Simulation summary

Heusler ScCu2Al was studied in DFT-PBE, where its calculated density equals 5.52 g/cm^3, its formation energy ΔE_cp relative to the most competing phases equals -39 meV/atom, its E_coh equals 4.07 eV/atom and its DOS at the Fermi level equals 0.40 per eV per atom. Within DFT-PBE, monoclinic CuAuI4 in C2/c is found to have a calculated band gap of 0.48 eV. Within HSE06 defect energies with mass action, a crystal of MoTe2 with niobium doping of 10^20.35 per cm³, thermally annealed at 675 °C following 800 °C growth at anion share 0.6 under hydrogen at 10^−4 bar is found to have a log₁₀(p/cm⁻³) of 19.97, a log₁₀ solid solubility (cm⁻³) of 21.03 and a chemical-potential supersaturation of -0.341 eV. ε-Bi2O3 in Pccn was studied in r²SCAN+D4, where its calculated density equals 8.80 g/cm^3 and its formation energy ΔE_cp relative to the most competing phases equals 12 meV/atom. In experiments on Bi2O3 (α, P21/c), the density is 9.39 g/cm³. Within hybrid DFT (HSE06), orthorhombic Ba2ZnAs2 in Ibam is found to have a magnetization M of 0.00 μ_B/atom. Within DD-r²SCANH with spin-orbit coupling, cubic arsenic(III) oxide is found to have a calculated band gap of 7.06 eV. In experiments on As4O6 (Fd-3m), the band gap is 4.0 eV (senarmontite type). Within DFT (r2SCAN), rhombohedral magnesium chloride hydroxide in R3m is found to have a calculated density of 2.48 g/cm^3. Within r²SCAN+rVV10, monoclinic TiSiS4 in C2/m is found to have a ΔE_f of -1.07 eV/atom. AgTeS in P2/m was studied in DFT (r2SCAN), where its calculated density equals 5.83 g/cm^3, its E_coh equals 2.70 eV/atom and its DOS at the Fermi level equals 0.497 per eV per atom. rhombohedral ordered Hg0.5Zn0.5Te in R3m was studied in r²SCAN+rVV10 (remark: without LO-TO splitting), where its highest-frequency Γ mode without LO–TO splitting equals 175 cm^-1. tetragonal TaPt2Al in P4/mmm was studied in DFT (r2SCAN), where its elastic stiffness constant C13 equals 221.3 GPa, its elastic stiffness constant C33 equals 272.3 GPa, its elastic stiffness constant C44 equals 132.7 GPa, its Poisson's ratio (Voigt–Reuss–Hill average) equals 0.377, its polycrystalline longitudinal sound velocity equals 4.400 km/s and its v_t (polycrystal) equals 1.953 km/s. Within VASP (PBEsol with hybrid band edges), SnO with K impurities at 10^17 cm⁻³, grown at 300 °C under conditions corresponding to 1 on a scale from anion-poor (0) to anion-rich (1) (remark: an upper limit) is found to have a base-10 logarithm of the compensating charge per cubic centimeter of 12. Within DFT-PBE, cubic SrMgAu2 in Fm-3m is found to have a calculated density of 8.80 g/cm^3, a formation energy ΔE_cp relative to the most competing phases of 111 meV/atom, an E_coh of 2.89 eV/atom and a DOS at the Fermi level of 0.45 per eV per atom. Within DFT (r2SCAN), orthorhombic BaAg2GeS4 in I222 is found to have a calculated density of 4.81 g/cm^3, a formation energy ΔE_cp relative to the most competing phases of -35 meV/atom and an E_coh of 3.87 eV/atom. In the lab, BaAg2GeS4 (tetragonal, I-42m) shows a density of 4.93 g/cm³ (calculated from X-ray cell). tetragonal CeTh2O4S2 in I4/mmm was studied in DFT (r2SCAN), where its calculated density equals 8.26 g/cm^3, its formation energy ΔE_cp relative to the most competing phases equals 19 meV/atom and its E_coh equals 7.16 eV/atom. Within DFT-PBEsol, orthorhombic TiTaH3 in Pmm2 is found to have a calculated density of 9.30 g/cm^3 and a DOS at the Fermi level of 0.17 per eV per atom. Within r²SCAN+rVV10, tetragonal Cu3BrCl2 in I-4m2 is found to have a calculated density of 4.74 g/cm^3, a formation energy ΔE_cp relative to the most competing phases of 21 meV/atom and an E_coh of 3.23 eV/atom. Within DFT-PBEsol, tetragonal Ti2CuAl in P4/mmm is found to have a softest optical mode frequency at q = 0 (negative if unstable) of 167.3 cm^-1. orthorhombic MnNi in Pnma was studied in DFT (r2SCAN), where its formation energy ΔE_cp relative to the most competing phases equals 88 meV/atom and its DOS at the Fermi level equals 0.41 per eV per atom. Within DFT (r2SCAN), monoclinic Cs2LiCuCl4 in C2 is found to have a magnetization M of 0.00 μ_B/atom. cubic Cs2TcI6 in Fm-3m (double counting: following, kelvin: 600) was studied in PBEsol+DMFT at 600 K, paramagnetic, where its maximum single-axis long-lived local moment of the paramagnetic phase from DMFT equals 2.9 μB and its largest unscreened (instantaneous) local moment along one axis within DMFT equals 3.13 μB. Within r²SCAN, averaged at 300 K, rhombohedral disilicon trioxide in R-3c is found to have an avg. m_h* of 0.60 m0. Within DFT (r2SCAN), orthorhombic Li4GeSe4 in Fmm2 is found to have a ΔE_f of -1.03 eV/atom. Within DFT (r2SCAN), orthorhombic Pd2PtCdTl2 in Cmmm is found to have a ΔE_f of -0.26 eV/atom. Na2O2 in I41/a was studied in r²SCAN+rVV10, where its magnetization M equals 0.00 μ_B/atom. NaHg2AlBr6 in P1 was studied in r²SCAN+rVV10, where its ω_max(Γ) without LO-TO splitting equals 406 cm^-1, its wavenumber of the most intense Raman band in the 120–400 cm⁻¹ region equals 127 cm^-1, its Raman efficiency of the most intense line between 120 and 400 cm⁻¹ equals 1045.2 10⁻⁹ per cm and steradian, its Raman efficiency summed over all non-longitudinal modes between 120 and 400 cm⁻¹ equals 1393.3 10⁻⁹ per cm and steradian and its fraction of the full spectrum's integrated Raman intensity due to the strongest line from 120 to 400 cm⁻¹ equals 55 %. Within PBE+D3(BJ), c-boron monophosphide (ε = +1.5% along [111], all other strain components zero) is found to have an E(ε) − E(0) of 3.288 meV/atom and a σ (uniaxial, tension positive) of 6.203 GPa. zinc blende Si0.5Ge0.5 was studied in DFT (LDA), where its volume equals 20.6 Å³ per atom. Within DFT-PBE, Li2TaNbO6 in R3 is found to have a calculated smallest direct gap of 3.599 eV. orthorhombic Cs2Cd7Te8 in C222 was studied in r²SCAN+rVV10, where its magnetization M equals 0.00 μ_B/atom. Within DFT-PBE, cubic U4Ru7Ge6 in Im-3m is found to have a maximum local moment m_max of 1.19 μB, a magnetization of 0.17 T, an abs(P(E_F)) of 57 % and a FM stabilisation energy against the most favourable competing order of 18 meV per magnetic atom. Within r²SCAN+rVV10, Mg2CoH5 in I4mm is found to have a magnetization M of 0.00 μ_B/atom.